Simulation summary

Compound  Space group  Theory  Tuned short-range Fock exchange fraction α [%]  Spatial spread of the Wannier orbital on which the hybrid functional is tuned [Å²]
orthorhombic AsON  I2$_1$2$_1$2$_1$  an optimally tuned hybrid (PBE-based)  23.8  2.18